Simulation summary

Calculations on Eu2Ag2Cd (No. 127) with PBE+U (remark: another spin order may be lower) yield a magnetic moment of 14.52 μB per formula unit. With DFT-r2SCAN, we obtain for Cr3AlC2 (No. 194) (remark: the magnetic order is undecided) a magnetic moment of 2.32 μB per formula unit.